{"formula": "2H-gold", "xc": "r2SCAN", "unit cell volume [Å³]": 35.21, "number of atoms in the cell": 2}
{"formula": "HInO2", "sg": "Pmn2_1, no. 31", "xc": "r2SCAN", "cell volume V [Å³]": 80.37, "number of formula units Z": 2}
{"formula": "Al3Ga2Ba3", "sg": "P6_3/mmc, no. 194", "xc": "r2SCAN", "unit-cell volume (16 atoms) [Å³]": 450.7}
{"formula": "Bi3Pt4Sb5", "sg": "R3, no. 146", "xc": "r2SCAN", "unit cell volume (hexagonal axes) [Å³]": 864.2, "number of formula units Z": 3}
{"formula": "W2Ba3O9", "sg": "R-3m, no. 166", "xc": "HSE06", "unit-cell volume (hexagonal axes, Z = 3) [Å³]": 595.8, "volume per atom [Å³]": 14.19}
{"formula": "BaBiTe2F", "sg": "C2/m", "xc": "PET-MAD-S 1.6+D3(BJ) (machine-learned potential)", "cell volume [Å³]": 627.9, "number of formula units Z": 4}
{"formula": "SnCs3F5", "sg": "Pc, no. 7", "xc": "r2SCAN+rVV10", "cell volume V (18 atoms) [Å³]": 423.2, "volume per atom [Å³]": 23.51}
{"formula": "BiSbSe3", "sg": "Pmn2_1, no. 31", "xc": "PET-OMat-S+D3(BJ) (machine-learned potential)", "volume of the conventional unit cell (Z = 4) [Å³]": 537.8}
{"formula": "NbTaAsP", "sg": "Imm2, no. 44", "xc": "r2SCAN", "unit cell volume (8 atoms) [Å³]": 133.1}
{"formula": "HgCu2GeSe2S2", "sg": "C2, no. 5", "xc": "r2SCAN", "volume of the conventional unit cell [Å³]": 343.5, "number of formula units Z": 2}
{"formula": "CoIrGe2", "sg": "P4/mmm, no. 123", "xc": "PET-OMat-S (machine-learned potential)", "unit cell volume (Z = 1) [Å³]": 55.06}
{"formula": "Al5GaP6", "sg": "Cm, no. 8", "xc": "PET-MAD-S 1.6 (machine-learned potential)", "conventional cell volume [Å³]": 491.5, "number of formula units Z": 2}
{"formula": "Al12Mo2NbTa", "sg": "Pmmm, no. 47", "xc": "r2SCAN", "cell volume [Å³]": 244.3, "number of atoms in the cell": 16, "volume per atom [Å³]": 15.27}
{"formula": "GaAgRhIr", "sg": "F-43m, no. 216", "xc": "PET-OMAD-S (machine-learned potential)", "volume of the conventional unit cell (Z = 4) [Å³]": 229.8}
{"formula": "hexagonal lithium antimonide", "sg": "P6_3/mmc, no. 194", "xc": "PBEsol", "cell volume V [Å³]": 155.3, "number of atoms in the cell": 8}
{"formula": "SnO2 (stannic oxide)", "sg": "P6_222, no. 180", "xc": "PBEsol", "conventional cell volume (Z = 3) [Å³]": 204.0}
{"formula": "LiAl(CN2)2", "sg": "C2/c", "xc": "r2SCAN", "unit cell volume [Å³]": 315.8, "number of atoms in the cell": 32, "volume per atom [Å³]": 9.870}
{"formula": "NpO3 (neptunium trioxide)", "sg": "P4/mmm, no. 123", "xc": "r2SCAN", "cell volume (8 atoms) [Å³]": 405.4}
{"formula": "SnGaAg6", "sg": "Pmm2, no. 25", "xc": "PET-MAD-S 1.6 (machine-learned potential)", "cell volume V [Å³]": 143.4, "number of formula units Z": 1}
{"formula": "TaSnO4", "sg": "C2/c, no. 15", "xc": "r2SCAN", "unit cell volume [Å³]": 613.9, "number of atoms in the cell": 48, "volume per atom [Å³]": 12.79}
{"formula": "FeLiCl4", "sg": "P2_1/c, no. 14", "xc": "r2SCAN+U+rVV10", "cell volume [Å³]": 561.6, "number of atoms in the cell": 24}
{"formula": "RuSr4N4", "sg": "C2/c, no. 15", "xc": "HSE06", "unit cell volume [Å³]": 658.1, "number of atoms in the cell": 36, "volume per atom [Å³]": 18.28}
{"formula": "USi3 (uranium trisilicide)", "sg": "Pm-3m, no. 221", "xc": "HSE06+D3", "cell volume [Å³]": 61.48, "number of formula units Z": 1}
{"formula": "Ti4CN3", "sg": "C2/m, no. 12", "xc": "GFN1-xTB (tight binding)", "cell volume [Å³]": 149.9, "number of atoms in the cell": 16}